r2SCAN shifted to the HSE06 gap gives Mg2(Se2O5)(SeO3) (P-1, #2) a long-wavelength limit of the optical refractive index n∞ of 1.86, a high-frequency relative permittivity of 3.48, an optical constant n at 589 nm of 1.90, a long-wavelength birefringence of 0.162, a Δn(589 nm) of 0.179 and an Abbe number of 35.
r2SCAN predicts that Pt2ZrIn (P63/mmc, #194) has a ⟨q_Bader⟩(Pt) of -1.27 e, a ⟨q_Bader⟩(Zr) of 1.87 e and a ⟨q_Bader⟩(In) of 0.67 e.
rVV10 gives NbTiMoO6 (P3m1, #156) (remark: doubtful) a mean density of states in a window of roughly ±0.2 eV centred on EF of 0.354 states/eV per atom and a maximum spin magnetic moment on a single atom of 0.276 Bohr magnetons.
r2SCAN+U predicts that ZrMoO4 (C2/m, #12) has a one-dimensional rms displacement of Zr atoms at 298 K of 0.069 Å, a one-dimensional rms displacement of Mo atoms at 298 K of 0.056 Å and a one-dimensional rms displacement of O atoms at 298 K of 0.077 Å.
optB88-vdW gives ordered ZrSi1.25Ge0.75 (Cm, #8) (remark: doubtful: it includes the strain energy of another functional's geometry) a ΔHf of -0.57 eV/atom.
PBEsol gives Hf3Ta2WN6 (P3m1, #156) (+3% uniaxial strain along [11-20]) (remark: doubtful: two programs disagree under PBEsol) a spectral reflectance at 589 nm of 41.55 %, an extinction coefficient k at 589 nm of 2.162 and an extinction coefficient k at 193 nm of 1.708.
r2SCAN predicts that CaNiGe2Si (I4mm) has a ΔHf of -0.44 eV/atom.
r2SCAN gives a (10-14)-oriented NdTh surface (R-3m, #166) an E_vac − EF of 3.06 eV.
r2SCAN gives Hg3BeS4 (I-42m, #121) an E above hull of 50 meV/atom, a cohesive energy of 2.56 eV/atom, a density of 6.84 g/cm³ and a SOC-corrected formation energy of -0.447 eV/atom.
DD-RSH-CAM gives As on the W site (As_W) in 2H-tungsten diselenide (remark: further charges may be stable) an acceptor ionization energy (0/1−) of 0.58 eV and a (0/1−) level's depth below the conduction band minimum of 0.94 eV.
r2SCAN+rVV10 gives Fm-3m LaSb(100) on Pm-3m SrTiO3(110) a minimum distance across the interface d_min of 2.26 Å and an interfacial dipole of -0.129 eV.
PBEsol predicts that HfTa3CN3 (Amm2, #38) (remark: without LO-TO splitting) has a maximum zone-center phonon frequency (no LO-TO splitting) of 720 cm-1.